First-principles data

PBE gives CrMoO6 [P4/mmm] a unit cell volume of 103.3 Å³ and a number of atoms in the cell of 8.
r2SCAN predicts that intermetallic V3MnAl2 [P4mm, tetragonal] has a unit cell volume of 85.56 Å³, a number of formula units Z of 1 and a volume per atom of 14.26 Å³.
r²SCAN+rVV10 predicts that Sb2Se7Si [P2_1, monoclinic] has a unit cell volume (Z = 8) of 2297 Å³.
SevenNet-0 (machine-learned potential) gives Ba6Zn5O15 [R32] a unit cell volume (hexagonal axes) of 1229 Å³, a number of formula units Z of 3 and a volume per atom of 15.75 Å³.
PBE predicts that the silver thallium selenide AgTlSe2 [P3m1, trigonal] has a unit cell volume of 122.7 Å³, a number of formula units Z of 1 and a volume per atom of 30.68 Å³.
PET-MAD-S 1.6+D3(BJ) (machine-learned potential) gives lanthanum iodide [R-3, rhombohedral] a cell volume (hexagonal axes, 24 atoms) of 1157 Å³.
PBEsol gives intermetallic Mg3Pt4Zn [I4/mmm, tetragonal] a unit-cell volume of 239.1 Å³ and a number of atoms in the cell of 16.
r2SCAN predicts that rubidium hydrosulfide [P2_1/m, monoclinic] has a cell volume (Z = 2) of 159.5 Å³.